DFT results

Calculations on SnTaS2 (P-6m2) with r²SCAN yield a total magnetic moment of 0.00 μB per formula unit.